YAg2Si2 (I4/mmm) | r2SCAN | unit cell volume (Z = 2): 183.8 Å³
monoclinic Hf4Zr2C5 (C2/m) | r2SCAN | cell volume V (22 atoms): 305.1 Å³
tetragonal Co3Pd (I4/mmm) | PBEsol | conventional cell volume (8 atoms): 92.77 Å³
Ta7TiAu4 (I4mm) | HSE06 | volume of the conventional unit cell (Z = 2): 422.1 Å³ | volume per atom: 17.59 Å³
monoclinic PbSnSTe (P21/m) | r2SCAN | unit cell volume: 238.1 Å³ | number of atoms in the cell: 8
Sc4As4S3 (P-3m1) | r2SCAN | cell volume V: 242.4 Å³ | number of atoms in the cell: 11
tetragonal SrPdIrGe2 (I-4m2) | r2SCAN | volume of the unit cell (Z = 2): 195.5 Å³
tetragonal KCu3AuTe2 (P4/nmm) | r2SCAN | volume of the conventional unit cell (Z = 2): 315.3 Å³ | volume per atom: 22.52 Å³
orthorhombic CaSnSeTe (Pmm2) | SevenNet-0 (machine-learned potential) | cell volume: 125.0 Å³ | number of formula units Z: 1
wurtzite AlAs (P63mc) | SevenNet-0 (machine-learned potential) | unit cell volume (Z = 2): 94.34 Å³
LaZr2Sn (Cmcm) | GAM | unit cell volume (16 atoms): 455.3 Å³ | volume per atom: 28.46 Å³
tetragonal BaPtIn6 (P4/mmm) | r2SCAN+rVV10 | volume of the conventional unit cell (Z = 1): 208.2 Å³